First-principles data

Within DFT-PBE, MnPtGeSi [P21] is found to have a conventional cell volume (Z = 2) of 114.9 Å³ and a volume per atom of 14.36 Å³.

Cs<sub>6</sub>MgTl<sub>6</sub>Sn<sub>6</sub> [R-3] was studied in DFT-r2SCAN, where its conventional cell volume (hexagonal axes) equals 2380 Å³ and its number of atoms in the cell equals 57.

Zr<sub>2</sub>NiP [P2<sub>1</sub>/m] was studied in DFT-r2SCAN, where its conventional cell volume (Z = 2) equals 141.9 Å³.

Sc<sub>5</sub>Pt<sub>4</sub>Zn [P4/mmm] was studied in DFT-PBEsol, where its conventional cell volume equals 173.9 Å³ and its number of formula units Z equals 1.

Cs2ThCl6 [Fm-3m] was studied in DFT-PBEsol, where its conventional cell volume (36 atoms) equals 1222 Å³.

Mg<sub>3</sub>ZnS<sub>4</sub> [Cmmm] was studied in DFT-r2SCAN, where its conventional cell volume equals 276.4 Å³, its number of formula units Z equals 2 and its volume per atom equals 17.28 Å³.

Ga<sub>2</sub>AlB<sub>3</sub> [P-1] was studied in DFT-r2SCAN, where its conventional cell volume (72 atoms) equals 905.8 Å³.

TiPdSi<sub>2</sub> [Pmmm] was studied in PET-OMat-S (machine-learned potential), where its conventional cell volume (4 atoms) equals 57.11 Å³.

Within PET-OMAD-S (machine-learned potential), Mg<sub>2</sub>CuScS<sub>4</sub> [Amm2] is found to have a conventional cell volume of 343.3 Å³, a number of formula units Z of 2 and a volume per atom of 21.46 Å³.

Within DFT (LDA), α-quartz SiO<sub>2</sub> is found to have a conventional cell volume of 105.8 Å³ and a number of atoms in the cell of 9.

Within TPSS, CeTi [R-3m] is found to have a conventional cell volume (hexagonal axes, Z = 3) of 128.6 Å³.

Within r2SCAN+D4, Cd(OH)Cl [P63mc] is found to have a conventional cell volume (8 atoms) of 118.7 Å³.